DFT results

BaIrTe3 [Pnma]
functional: r2SCAN+rVV10
formation energy: -0.9 eV per atom

Ca2Pd9Bi [P4/mmm]
functional: r2SCAN
formation energy: -0.4 eV per atom

PbMnO3 [R-3, no. 148]
functional: vdW-DF-cx
remark: doubtful: it includes the strain energy of another functional's geometry
formation energy: -1.6 eV per atom

alpha-diniobium carbide [Pnma, no. 62]
functional: r2SCAN
formation energy: -0.6 eV per atom
experimental value: Nb2C (phase not stated): formation enthalpy -45.4 kcal/mol (298 K)

Y2ScCu3Ga4 [P-4m2]
functional: r2SCAN
formation energy: -0.5 eV per atom

Co2NiO6 [Cmce, no. 64]
functional: r2SCAN+U+rVV10
formation energy: -0.8 eV per atom

CuTl2BrCl3 [Cmmm, no. 65]
functional: r2SCAN+U+rVV10
formation energy: -0.9 eV per atom

cesium bismuth bromide (Cs3Bi2Br9) [P-3m1, no. 164]
functional: PBE
formation energy: -1.3 eV per atom

Sr2O5I [C2, no. 5]
functional: LDA
remark: doubtful: it includes the strain energy of another functional's geometry
formation energy: -2.1 eV per atom

ordered ZrSb0.5P0.5 [P63/mmc, no. 194]
functional: r2SCAN
formation energy: -1.3 eV per atom

Li2TlAg3Br6 [C2/m]
functional: r2SCAN+rVV10
formation energy: -0.9 eV per atom

ordered PtSSe0.5Te0.5 [P3m1, no. 156]
functional: TM
remark: doubtful: it includes the strain energy of another functional's geometry
formation energy: -0.3 eV per atom

Ti2Sc2O7 [C2/m, no. 12]
functional: r2SCAN+U+rVV10
formation energy: -3.6 eV per atom

AlGa2N3 [Cm, no. 8], Cm chemical order, 50% hetero-pairs
functional: LDA
formation energy: -1.1 eV per atom

aragonite CaCO3 [Pnma]
functional: HSE06
formation energy: -2.3 eV per atom
experimental value: formation enthalpy -1207 kJ/mol (orthorhombic)

Zr4CuS8 [P3m1, no. 156]
functional: r2SCAN
formation energy: -1.6 eV per atom

NaMn2O4 [Pnma]
functional: r2SCAN+U
formation energy: -2.0 eV per atom

Au2PdSn4 [R-3m]
functional: optB88-vdW
remark: doubtful: it includes the strain energy of another functional's geometry
formation energy: -0.2 eV per atom

NiPt3Co3 [R3m, no. 160]
functional: GAM
remark: doubtful: it includes the strain energy of another functional's geometry
formation energy: 0.0 eV per atom

CdYCsSe3 [Cmcm, no. 63]
functional: revTPSS
formation energy: -1.4 eV per atom

Nb2Au3Cu3Te8 [R3m, no. 160]
functional: r2SCAN
formation energy: -0.3 eV per atom

ordered K0.5Rb0.5LiCdO2 [Cm, no. 8]
functional: r2SCAN
formation energy: -1.4 eV per atom

In2RuY6 [Pmm2, no. 25]
functional: r2SCAN
formation energy: -0.4 eV per atom

SnHf3O2 [C2/m, no. 12]
functional: r2SCAN+D3(BJ)
remark: doubtful: it includes the strain energy of another functional's geometry
formation energy: -1.7 eV per atom

AuRu2Sc3 [Cmmm, no. 65]
functional: HSE06
remark: doubtful: it includes the strain energy of another functional's geometry
formation energy: -0.8 eV per atom

Cr2Ti3Sn(PO4)6 [P1]
functional: r2SCAN+U
formation energy: -2.6 eV per atom

monoclinic potassium ytterbium tungstate
functional: MS2
formation energy: -2.5 eV per atom

TlZn10Hg [I41/amd, no. 141]
functional: PBEsol
formation energy: 0.0 eV per atom

KCo3O4 [P3121]
functional: r2SCAN+U
formation energy: -1.3 eV per atom

Fe4Mn7V5 [P-43m, no. 215]
functional: r2SCAN
formation energy: -0.1 eV per atom

Sn3Sb2Se6 [P-31m, no. 162]
functional: PBEsol
formation energy: -0.3 eV per atom

Li3Ru2Y [P6/mmm, no. 191]
functional: rev-vdW-DF2
remark: doubtful: it includes the strain energy of another functional's geometry
formation energy: 0.1 eV per atom